DFT results

* Th₃Au₂Si₄ [C2/m]: r²SCAN electrons per atom (filled shells, Th 6d) 3.0, band centre from the Fermi level (filled shells, Th 6d) -2.73 eV, electrons per atom (filled shells, Th 5f) 0.5, band centre from the Fermi level (filled shells, Th 5f) -2.19 eV, electrons per atom (filled shells, Au 5d) 9.4, band centre from the Fermi level (filled shells, Au 5d) -6.11 eV
* Ba3Pd4P4 [Pmmm]: r²SCAN colour CIELAB (L*) 64, colour CIELAB (a*) 0.00, colour CIELAB (b*) -2, colour CIELAB (C*) 2
* Pd₃CuGa₄ [R3]: r²SCAN colour CIELAB (L*) 83, colour CIELAB (a*) -4, colour CIELAB (b*) 6, colour CIELAB (C*) 7
* ZrNbCu [P4/nmm]: r²SCAN spin polarisation of the current, negative for the minority spin 0.00 %, lowest plasma frequency of any direction 3.52 eV, highest plasma frequency of any direction 5.71 eV, resistivity times mean free path 9.2 10⁻¹⁶ Ω m², resistivity times mean free path, along the best axis 7.3 10⁻¹⁶ Ω m², resistivity times mean free path, along the worst axis 19.0 10⁻¹⁶ Ω m²
* Nd(HCO₂)₃ [R3m]: r²SCAN bulk over shear modulus 2.53, longitudinal sound speed 6.03 km/s, transverse sound speed 3.07 km/s, mean sound speed 3.44 km/s, Debye temperature 473 K, minimum lattice thermal conductivity 1.4 W/(m K)
* Sc₂SeS₂ [Immm], Se 3d core level, reference: 2H-NbSe2, in space group 194: r²SCAN binding energy from the valence band top 52.65 eV, binding energy shift -0.45 eV, initial state part of the shift -1.12 eV, screening part of the shift 0.67 eV
* ordered Sn₀.₅Ge₀.₅O₂ [I4̄m2]: HSE mean electron mass 0.26 electron masses
* MgNi₂O₃ [Immm], at T = 300 K: r2SCAN+U lattice thermal conductivity within one 100 nm grain (a) 16 W/(m K), lattice thermal conductivity within one 100 nm grain (b) 14 W/(m K), lattice thermal conductivity within one 100 nm grain (c) 11 W/(m K)
* MgGa₂V₃O₈ [C2/m]: r2SCAN+U density 5.07 g/cm³
* YBi₂SbTe₆ [C2/m]: r2SCAN+rVV10 energy of formation -0.6 eV per atom
* PtBi on 6H-SiC(0001): r²SCAN interface energy 0.65 J/m²
* Nb₁₀Pb₇ [P3̄1m]: PET-MAD-S 1.6 (machine-learned potential) energy of formation 0.2 eV per atom
* AuCu/3C-SiC(110) Schottky junction: r²SCAN interface energy 2.06 J/m²
* PuTiI₄ [C2/m]: r2SCAN+U+rVV10 nearest neighbours (Ti–I) 2.97 Å, nearest neighbours (Pu–I) 3.16 Å
* AmAsO4 [I41/a], at 300 K: r²SCAN frequency below which heat is carried in 100 nm grains (50%) 66 cm-1, frequency below which heat is carried in 100 nm grains (90%) 271 cm-1
* Sr₃B₂S₆ [C2/c], manganese incorporated on the strontium sublattice, Wyckoff site 8f, x = 0.16, y = 0.49, z = 0.59: r2SCAN with HSE06 band edges emission width at 300 K (hole capture at charge -1) 0.63 eV
* C6H8AgN3O2 [P21]: r2SCAN+rVV10 electrons per atom (filled shells, N 2p) 3.8, band centre from the valence band top (filled shells, N 2p) -5.42 eV, electrons per atom (filled shells, H 1s) 0.6, band centre from the valence band top (filled shells, H 1s) -6.43 eV
* Be₂Si₂C₃ [P4₂/nmc]: G0W0@r2SCAN, with spin-orbit coupling where it matters, averaged at 300 K, over all directions mean hole mass by G0W0 1.00 mₑ
* Mg₂Ni₅B₂As [P4/mbm]: r²SCAN mean Bader charge (Mg) 1.63 e, mean Bader charge (Ni) -0.35 e, mean Bader charge (B) -0.50 e, mean Bader charge (As) -0.49 e
* SrCdZnO₃ [P2₁/m]: r²SCAN volume 13 Å³ per atom
* In₀.₅₆₂₅Al₀.₄₃₇₅P/InP, strained to InP (001): HSE06 with spin–orbit coupling hole barrier from the first layer into the second -0.065 eV, theoretical first layer's gap 1.839 eV, theoretical second layer's gap 1.384 eV
* Ag₂ReBr₆ [R3̄]: HSE theoretical layer band gap 2.32 eV
* GdAlO₃ perovskite: r²SCAN bulk modulus 203 GPa [expt.: bulk modulus = 203 GPa (perovskite, adiabatic aggregate value)]
* Mg(SH)I [P6₃mc]: r2SCAN+rVV10 nearest neighbours (H–S) 1.35 Å, nearest neighbours (Mg–S) 2.57 Å, nearest neighbours (Mg–I) 2.98 Å
* BiZn₂IrO₈ [Cmmm]: r²SCAN elastic constant (C44) 72.0 GPa, elastic constant (C55) 49.5 GPa, elastic constant (C66) 23.7 GPa
* LuY₇O₁₂ [I2₁2₁2₁], at T = 300 K: r²SCAN frequency below which heat is carried in 100 nm grains (50%) 72 cm-1, frequency below which heat is carried in 100 nm grains (90%) 175 cm-1
* SnAsSe₃ [P6₃mc]: r2SCAN+rVV10 (remark: has imaginary modes) most imaginary phonon frequency -79 cm-1, highest phonon frequency 227 cm-1
* Fe₂Ge, film with its surfaces parallel to the (110) planes, thickness ≈ 11 Å: r²SCAN net moment 1.7 μB per atom
* (100) SrZnOTe surface [Cmc2₁], film thickness 4.2 Å: HISS theoretical band gap 3.5 eV
* ScSiO [C2/m], same cell size and shape as LaSiO: HSE (remark: doubtful) theoretical band gap 0.5 eV
* ordered HgS₀.₂₅Te₀.₇₅ [R3m]: GGA-PBEsol lowest optical phonon at the zone centre (negative if imaginary) 16.09 cm⁻¹
* Ag₂InBS₄ [I4̄]: r²SCAN mean phonon frequency (Ag) 69 cm-1, mean phonon frequency (In) 123 cm-1, mean phonon frequency (B) 547 cm-1, mean phonon frequency (S) 273 cm-1